crystal, space group, method, result
TeOF₂, "P2₁, No. 4", HSE06 hybrid DFT, ε∞ 3.13; index of refraction (n) 1.77; optical birefringence 0.043; sub-gap reflectivity R 0.077; electronic contribution to the polarizability 5.79 Å³ per formula unit
Y₅Si₄, "P2₁/c, No. 14", r2SCAN meta-GGA, average volume of yttrium atoms by Bader partitioning 17.0 Å³; average volume of silicon atoms by Bader partitioning 31.7 Å³